Calculations on SmBr3 (Cmcm) with r2SCAN+rVV10 yield a root-mean-square displacement of Sm along one axis at 0 K of 0.038 Å and a root-mean-square displacement of Br along one axis at 0 K of 0.047 Å.
Calculations on ordered MgTe0.5Se0.5 (P3m1) (at 300 K) with r2SCAN+rVV10 yield an a-axis phonon thermal conductivity κph of 12 W/m·K, a b-axis lattice thermal conductivity of 12 W/m·K and a lattice thermal conductivity along the c axis of 10 W/m·K.
With r²SCAN, we obtain for Fe2CoRhP2 (Pmc2_1) an iron 3d occupation number per atom of 6.9, an occupied Fe 3d band center relative to the Fermi level of -2.50 eV, a cobalt 3d occupation number per atom of 8.0, an occupied Co 3d band center relative to the Fermi level of -2.21 eV, a rhodium 4d occupation number per atom of 8.2 and an occupied Rh 4d band center relative to the Fermi level of -3.20 eV.
With r2SCAN with HSE06 band edges, we obtain for Cl_O in ordered Ge0.5Si0.5O2 (P3_121) (site 6c at 0.13 0.72 0.79) a zero-phonon line for hole capture in charge state 0 of 4.64 eV, a Franck-Condon shift dFC for capture of a hole by a center of charge 0 of 1.96 eV, a mean phonon energy of the q → q + 1 hole-capture transition with q = 0 of 61 meV, a classical barrier for nonradiative hole capture in charge state 0 of 0.91 eV, an emission maximum assuming radiative hole capture by a center of charge 0 of 2.68 eV and a PL band width W(300 K) for hole capture by the 0 state of 0.90 eV.